Simulation summary

ZnSnO3 (zinc metastannate) (P4/mbm)
functional: r2SCAN
volume of the unit cell: 117.6 Å³
number of atoms in the cell: 10
volume per atom: 11.76 Å³

Tl2O (thallous oxide) (R-3m)
functional: HSE06
volume of the unit cell (hexagonal axes, 18 atoms): 433.6 Å³

indium niobium oxide InNbO3 (Fd-3m)
functional: r2SCAN
volume of the unit cell (Z = 16): 1184 Å³

intermetallic PtZn3 (P4/mmm)
functional: r2SCAN
volume of the unit cell (Z = 1): 57.44 Å³

Sn (tin) (Pm-3n)
functional: GFN1-xTB (tight binding)
volume of the unit cell (8 atoms): 159.2 Å³
volume per atom: 19.90 Å³

CuPt-ordered InAs0.5Sb0.5 (R3m)
functional: PBE+D3
volume of the unit cell (hexagonal axes): 390.4 Å³
number of atoms in the cell: 12

Hf2Al (I4/mmm)
functional: r2SCAN
volume of the unit cell (Z = 2): 120.5 Å³
volume per atom: 20.09 Å³

Ti2WS5Te (P3m1)
functional: rVV10
volume of the unit cell: 182.7 Å³
number of formula units Z: 1
volume per atom: 20.29 Å³